| Compound | Method | Remark | Result |
|---|---|---|---|
| P21/m Bi2In4S9(001) on F-43m GaAs(110) | r2SCAN+rVV10 | - | work of separation 1.00 J m-2; shortest nearest-neighbor distance across the interface 2.31 Å; interface dipole barrier 0.0864 eV |
| Pb(111) in contact with B-terminated VB$_{2}$(0001) | r2SCAN+rVV10 | - | work of separation 1.64 J m-2; W$_{adh}$ (upper limit 2 × metal surface energy) 0.93 J m-2; wetting angle 0 °; interface distance d$_{int}$ 2.55 Å |
| KNdTe$_{2}$(10$\bar{1}$4) with a Zr$_{2}$Si(211) overlayer | r2SCAN+rVV10 | this method failed a lab check: work of separation | work of separation 1.21 J m-2 |
| HfSiO$_{4}$(100) with a Bi$_{2}$OS$_{2}$(001) overlayer | r2SCAN+rVV10 | - | work of separation 0.533 J m-2; shortest nearest-neighbor distance across the interface 2.74 Å; interface dipole barrier -0.273 eV |
| I4/mmm K2HgO2(001) on I4/mmm Rb2HgO2(101), fit 2 | r2SCAN+rVV10 | - | work of separation 0.382 J m-2; shortest nearest-neighbor distance across the interface 2.63 Å; interface dipole barrier 0.126 eV |
| RbLuS$_{2}$(10$\bar{1}$4) with an Al(111) overlayer | r2SCAN+rVV10 | this method failed a lab check: work of separation | work of separation 0.57 J m-2 |
| Ta$_{3}$N$_{5}$(001) with a RbSmO$_{2}$(10$\bar{1}$4) overlayer | r2SCAN+rVV10 | - | work of separation 1.58 J m-2; shortest nearest-neighbor distance across the interface 1.95 Å; interface dipole barrier -2.64 eV |
| CsICl$_{2}$(10$\bar{1}$1) with a ScAlCO(11$\bar{2}$0) overlayer | r2SCAN+rVV10 | - | work of separation 1.84 J m-2; shortest nearest-neighbor distance across the interface 2.21 Å; interface dipole barrier -1.38 eV |
| hexagonal CdS(10$\bar{1}$0) with a hexagonal CdSe(10$\bar{1}$0) overlayer | r2SCAN+rVV10 | - | work of separation 0.987 J m-2; shortest nearest-neighbor distance across the interface 2.53 Å; interface dipole barrier 0.0742 eV |
| ScPt(110) with a Pd$_{2}$Si(10$\bar{1}$0) overlayer | r2SCAN+rVV10 | - | work of separation 2.79 J m-2; shortest nearest-neighbor distance across the interface 2.47 Å; interfacial contact potential 1.03 eV |
| Ibam Ba2ZnAs2(010) on F-43m AlAs(110) | r2SCAN+rVV10 | - | work of separation 0.567 J m-2; shortest nearest-neighbor distance across the interface 2.56 Å; interface dipole barrier -1.72 eV |
| SnO$_{2}$(100) with a Ni$_{3}$Se$_{2}$(10$\bar{1}$1) overlayer, lattice match 2 | r2SCAN+rVV10 | this method failed a lab check: work of separation | work of separation 0.622 J m-2 |
| Y(0001) on YF3(001) (β-YF3 structure) | r2SCAN+rVV10 | this method failed a lab check: a work of adhesion's change between two substrates | work of separation 1.25 J m-2; W$_{adh}$ (upper limit 2 × metal surface energy) 1.25 J m-2; wetting angle 88.1 ° |
| SrIn$_{2}$P$_{2}$(0001) with a Fe$_{2}$O$_{3}$(0001) overlayer | r2SCAN+rVV10 | - | work of separation 1.52 J m-2; shortest nearest-neighbor distance across the interface 2.14 Å; interface dipole barrier -1.73 eV |
| R3m BaTiO3(11-20) on Pmc21 InGaN2(100) [wurtzite (11-20)] | r2SCAN+rVV10 | - | work of separation 1.41 J m-2; shortest nearest-neighbor distance across the interface 1.89 Å |
| TbNiSb(110) with an InSbS$_{3}$(001) overlayer | r2SCAN+rVV10 | - | work of separation 1.21 J m-2; shortest nearest-neighbor distance across the interface 2.26 Å; interface dipole barrier 0.88 eV |
| Na$_{2}$Se(111) with an AlInP$_{2}$(100) [zincblende (110)] overlayer, lattice match 2 | r2SCAN+rVV10 | - | work of separation 0.422 J m-2; shortest nearest-neighbor distance across the interface 2.58 Å; interface dipole barrier 2.38 eV |
| ZnSb$_{2}$O$_{6}$(100) with a MoC(10$\bar{1}$0) overlayer | r2SCAN+rVV10 | this method failed a lab check: work of separation | work of separation 2.14 J m-2 |
| Al(111) in contact with ZrSi$_{2}$(001) | r2SCAN+rVV10 | - | work of separation 2.08 J m-2; W$_{adh}$ (upper limit 2 × metal surface energy) 2.06 J m-2; wetting angle 0 °; interface distance d$_{int}$ 2.00 Å |
| Ca(111) in contact with PdCoO$_{2}$(01$\bar{1}$2) | r2SCAN+rVV10 | this method failed its lab check | work of separation 2.67 J m-2; W$_{adh}$ (upper limit 2 × metal surface energy) 1.12 J m-2; wetting angle 0 ° |
| zinc-blende BN(110) with a Ti$_{3}$AlN(110) overlayer | r2SCAN+rVV10 | this method failed a lab check: work of separation | work of separation 2.77 J m-2 |
| LaCrO3 (001)/Xe (110) junction | r2SCAN+rVV10 | - | work of separation 0.21 J m-2; shortest nearest-neighbor distance across the interface 3.50 Å; interface dipole barrier 0.55 eV |
| TaB$_{2}$(10$\bar{1}$1) with an ErMg(110) overlayer | r2SCAN+rVV10 | - | work of separation 2.93 J m-2; shortest nearest-neighbor distance across the interface 2.42 Å; interfacial contact potential -0.703 eV |
| Ge(110) with a RbLuSe$_{2}$(11$\bar{2}$0) overlayer | r2SCAN+rVV10 | - | work of separation 0.897 J m-2; shortest nearest-neighbor distance across the interface 2.47 Å; interface dipole barrier -1.51 eV |
| P21/m TiS3(001) on Fm-3m SrO(100) | r2SCAN+rVV10 | - | work of separation 0.428 J m-2; shortest nearest-neighbor distance across the interface 3.31 Å; interface dipole barrier 0.972 eV |
| AgCoO$_{2}$(0001) with an InGaO$_{3}$(0001) overlayer | r2SCAN+rVV10 | - | work of separation 0.938 J m-2; shortest nearest-neighbor distance across the interface 2.06 Å; interface dipole barrier 0.0552 eV |
| SrTiO$_{3}$(100) with a CdO(100) overlayer | r2SCAN+rVV10 | - | work of separation 1.58 J m-2; shortest nearest-neighbor distance across the interface 2.12 Å; interface dipole barrier -1.38 eV |
| YPt$_{3}$(100) with a Cu$_{3}$Al(001) overlayer, lattice match 3 | r2SCAN+rVV10 | - | work of separation 3.82 J m-2; shortest nearest-neighbor distance across the interface 2.32 Å; interfacial contact potential -0.853 eV |
| ZnSe$_{2}$(110) with a Zr$_{2}$InN(0001) overlayer | r2SCAN+rVV10 | this method failed a lab check: work of separation | work of separation 3.53 J m-2 |
| Ga(010) in contact with BaF$_{2}$(111) | r2SCAN+rVV10 | this method failed a lab check: a work of adhesion's change between two substrates | work of separation 0.36 J m-2; W$_{adh}$ (upper limit 2 × metal surface energy) 0.36 J m-2; wetting angle 137 ° |
| Cu$_{3}$VS$_{4}$(110) with a VIr$_{3}$(110) overlayer | r2SCAN+rVV10 | this method failed a lab check: work of separation | work of separation 2.48 J m-2 |
| R-3m CdCN2(11-20) on Pmn21 Cu2CdSiS4(010) | r2SCAN+rVV10 | - | work of separation 0.535 J m-2; shortest nearest-neighbor distance across the interface 2.04 Å; interface dipole barrier -0.754 eV |